DFT results

[r²SCAN] Li₃AgAu₂Te₃ (C2/m): calculated Eg (direct) = 2.20 eV, calculated SOC-corrected band gap = 1.92 eV
[HSE06] RbLaGe₂Cl₈ (P-1): calculated Eg (direct) = 4.58 eV, calculated SOC-corrected band gap = 4.45 eV
[HSE06] SrLaVO₄ (Cc): calculated Eg (direct) = 2.76 eV
[HSE06] beta-selenium(IV) oxide: calculated Eg (direct) = 5.45 eV, calculated SOC-corrected band gap = 5.17 eV
[r²SCAN] Fr4Pd(PO4)2 (P-1): calculated Eg (direct) = 2.40 eV, calculated SOC-corrected band gap = 2.39 eV, calculated direct band gap with SOC = 2.39 eV
[HSE06] lithium scandium tetrafluoride (LiScF₄) (I4₁/a): calculated Eg (direct) = 8.89 eV, calculated SOC-corrected band gap = 8.83 eV
[HSE06] CsIn5Br6 (C2/m): calculated Eg (direct) = 2.25 eV, calculated SOC-corrected band gap = 2.09 eV
[HSE06] ScInO₂Cl₂ (Pmm2): calculated Eg (direct) = 5.12 eV, calculated SOC-corrected band gap = 4.79 eV
[HSE06] LiCaPbInSe₄ (Imma): calculated Eg (direct) = 1.05 eV
[HSE06] RbTl₂GeS₃ (C2/m): calculated Eg (direct) = 2.43 eV
[HSE06] Ba2Mn2F11 (P32): calculated Eg (direct) = 2.84 eV
[HSE06] C₁₅H₁₅ClO₆ (P2₁): calculated Eg (direct) = 5.30 eV, calculated SOC-corrected band gap = 5.29 eV